Formula, Symmetry, Functional, Result
AlIn₄PAs₄, "Cm, no. 8", PET-OMat-S (machine-learned potential), unit cell volume 554.3 Å³; number of formula units Z 2
Ga₂RhMg₃, "Immm, no. 71", r²SCAN, unit-cell volume (12 atoms) 214.2 Å³
MgSiNi3, Pm-3m, revTPSS, unit cell volume 72.72 Å³; number of formula units Z 1
RuErSr₂O₆ double perovskite, -, r²SCAN, cell volume (20 atoms) 270.0 Å³; volume per atom 13.50 Å³